{"formula": "LiTlThTe3", "sg": "Cmcm", "xc": "r2SCAN+rVV10", "conventional cell volume (24 atoms) [Å³]": 795.4, "volume per atom [Å³]": 33.14}
{"formula": "TaSbO3", "sg": "P-1", "xc": "r2SCAN+D4", "conventional cell volume [Å³]": 367.4, "number of atoms in the cell": 20}
{"formula": "Ga3Al2As5", "sg": "I-4m2", "xc": "GFN1-xTB (tight binding)", "unit cell volume [Å³]": 461.3, "number of atoms in the cell": 20}
{"formula": "NbPt7", "sg": "Fmmm", "xc": "DFT-PBEsol", "cell volume V (32 atoms) [Å³]": 487.1}
{"formula": "Hf2ZrN2", "sg": "R3m", "xc": "DFT (LDA)", "cell volume V (hexagonal axes, Z = 3) [Å³]": 200.8, "volume per atom [Å³]": 13.39}
{"formula": "Zn12Sn12BiAs6P17", "sg": "C2", "xc": "r2SCANh", "unit-cell volume (Z = 2) [Å³]": 2261, "volume per atom [Å³]": 23.55}
{"formula": "MgSbF5", "sg": "P2_1/c", "xc": "DFT-r2SCAN", "volume of the unit cell (28 atoms) [Å³]": 383.6}
{"formula": "Hf2Zn", "sg": "I4/mmm", "xc": "DFT-PBE", "unit cell volume [Å³]": 119.3, "number of formula units Z": 2}
{"formula": "Sr3Cl2F4", "sg": "I4/mmm", "xc": "r2SCAN+rVV10", "unit cell volume (18 atoms) [Å³]": 328.7}
{"formula": "Pb3Sn2S5", "sg": "C2/m", "xc": "DFT-PBEsol", "unit cell volume [Å³]": 496.1, "number of atoms in the cell": 20}
{"formula": "HfW", "sg": "Fd-3m", "xc": "HISS+SOC", "unit cell volume (16 atoms) [Å³]": 292.4, "volume per atom [Å³]": 18.27}
{"formula": "Cd2PbSiPAs3", "sg": "P1", "xc": "DFT-PBEsol", "conventional cell volume [Å³]": 205.7, "number of formula units Z": 1, "volume per atom [Å³]": 25.71}
{"formula": "Pb(PF6)F", "sg": "P-1", "xc": "r2SCAN+rVV10", "unit cell volume (Z = 2) [Å³]": 217.4, "volume per atom [Å³]": 12.08}
{"formula": "CSiO4", "sg": "P-3m1", "xc": "SevenNet-l3i5 (machine-learned potential)", "conventional cell volume (Z = 2) [Å³]": 169.2, "volume per atom [Å³]": 14.10}
{"formula": "HfNiSi", "sg": "F-43m", "xc": "DFT-PBEsol", "volume of the unit cell [Å³]": 187.2, "number of atoms in the cell": 12}
{"formula": "Hf2CoNi2Si4", "sg": "Imm2", "xc": "DFT-PBE", "unit cell volume [Å³]": 280.3, "number of atoms in the cell": 18}
{"formula": "LiBaAlTe3", "sg": "Cmcm", "xc": "DFT-r2SCAN", "unit cell volume [Å³]": 764.4, "number of formula units Z": 4, "volume per atom [Å³]": 31.85}
{"formula": "MoO3", "sg": "Pnna", "xc": "PET-OMAD-S (machine-learned potential)", "unit cell volume [Å³]": 218.5, "number of atoms in the cell": 16}
{"formula": "Na2H2OS", "sg": "Pm", "xc": "PET-OMAD-S (machine-learned potential)", "volume of the unit cell (6 atoms) [Å³]": 84.49, "volume per atom [Å³]": 14.08}
{"formula": "TaCu", "sg": "Pm-3m", "xc": "PET-OMat-S (machine-learned potential)", "volume of the conventional unit cell (Z = 1) [Å³]": 30.21, "volume per atom [Å³]": 15.11}
{"formula": "Hf2Zn3Al", "sg": "Fmmm", "xc": "DFT-r2SCAN", "unit cell volume [Å³]": 802.1, "number of formula units Z": 8}
{"formula": "Hf2PdN", "sg": "Cmcm", "xc": "DFT-HSE06", "unit cell volume (16 atoms) [Å³]": 239.5}
{"formula": "cubic antiperovskite La3AlN", "xc": "DFT-PBE", "unit-cell volume [Å³]": 132.3, "number of atoms in the cell": 5, "volume per atom [Å³]": 26.46}
{"formula": "Mg5ZnS4Te2", "sg": "P3m1", "xc": "DFT-HSE06", "unit-cell volume [Å³]": 305.4, "number of atoms in the cell": 12}
{"formula": "Bi2MoO5", "sg": "Cmmm", "xc": "r2SCAN+rVV10", "unit cell volume [Å³]": 265.0, "number of formula units Z": 2}
{"formula": "K2AlBZrO6", "sg": "R3m", "xc": "SCAN", "conventional cell volume (hexagonal axes) [Å³]": 455.7, "number of formula units Z": 3}
{"formula": "Pb3P2As4Cl4", "sg": "P3m1", "xc": "optB88-vdW", "volume of the unit cell (13 atoms) [Å³]": 367.4}
{"formula": "Sr2IrB10", "sg": "Pbam", "xc": "DFT-r2SCAN", "cell volume V (26 atoms) [Å³]": 285.5, "volume per atom [Å³]": 10.98}
{"formula": "Ni2PCl", "sg": "P-4m2", "xc": "PET-OMat-S (machine-learned potential)", "unit cell volume (Z = 1) [Å³]": 62.81}
{"formula": "RbMnO2", "sg": "Pmn2_1", "xc": "r2SCAN+U+rVV10", "unit-cell volume [Å³]": 115.1, "number of atoms in the cell": 8, "volume per atom [Å³]": 14.39}
{"formula": "Hg8S3SeTe4", "sg": "P3m1", "xc": "PET-OMat-S (machine-learned potential)", "unit cell volume [Å³]": 518.4, "number of atoms in the cell": 16}
{"formula": "Cs2K2CdP2", "sg": "R-3m", "xc": "SCAN+rVV10", "unit cell volume (hexagonal axes, 21 atoms) [Å³]": 840.4, "volume per atom [Å³]": 40.02}